formula  space group  system  method  remark  result
Cd3SnTe4  P4/mmm  -  revPBE  -  DOS within ~0.2 eV of EF 0.262 states/eV per atom
1T-LiTiSe₂  No. 164  -  LDA+U  -  DOS within ~0.2 eV of EF 0.544 states/eV per atom; Fermi velocity averaged over the Fermi surface 3.675 10⁵ m/s
RuNbN₂  No. 187  -  r2SCAN  -  DOS within ~0.2 eV of EF 0.956 states/eV per atom; Fermi velocity averaged over the Fermi surface 2.492 10⁵ m/s; Drude plasma energy ħω_p averaged over directions 4.281 eV; free-carrier plasma energy in the ab plane 3.888 eV; unscreened plasma frequency along c 4.976 eV; direction-averaged ρλ 7.774 10⁻¹⁶ Ω m²
Nb₂W₂CN  No. 99  -  r2SCAN  -  DOS within ~0.2 eV of EF 0.310 states/eV per atom
RhCuAl₂  No. 123  -  PBEsol  -  DOS within ~0.2 eV of EF 0.295 states/eV per atom; Fermi velocity averaged over the Fermi surface 7.133 10⁵ m/s; arithmetic mean of the Voigt and Reuss shear moduli 72.79 GPa; E_VRH 190.7 GPa; C11 228.9 GPa; C12 132.7 GPa
(101)-oriented ScMo₂Ga₄ surface  No. 139  d_slab = 12.3 Å  PBE  -  DOS within ~0.2 eV of EF 0.417 states/eV per atom
NaCdSi  No. 129  -  PW91  -  DOS within ~0.2 eV of EF 0.397 states/eV per atom
ordered Hf₀.₅Zr₀.₅C  No. 123  keeping the HfTaC₂ lattice  r2SCAN  -  DOS within ~0.2 eV of EF 0.118 states/eV per atom; Drude plasma energy ħω_p averaged over directions 3.385 eV; free-carrier plasma energy in the ab plane 3.385 eV; unscreened plasma frequency along c 3.384 eV; direction-averaged ρλ 30.14 10⁻¹⁶ Ω m²; (ρλ)_ab 30.05 10⁻¹⁶ Ω m²
(001)-oriented ordered W₀.₆Mo₀.₄Si₂ surface  No. 69  d_slab = 11.3 Å  r²SCAN+rVV10  doubtful  DOS within ~0.2 eV of EF 0.364 states/eV per atom
Li₂AgSn  No. 216  -  WC  -  DOS within ~0.2 eV of EF 0.262 states/eV per atom; Fermi velocity averaged over the Fermi surface 10.20 10⁵ m/s
Mo₂ZrCN₂  No. 156  keeping the Hf₂ZrCN₂ lattice  WC  -  DOS within ~0.2 eV of EF 0.667 states/eV per atom
VWCN  P3m1  -  PBEsol  -  DOS within ~0.2 eV of EF 0.200 states/eV per atom; Fermi velocity averaged over the Fermi surface 2.878 10⁵ m/s; arithmetic mean of the Voigt and Reuss shear moduli 270.8 GPa; E_VRH 652.5 GPa; C11 690.4 GPa; C12 219.7 GPa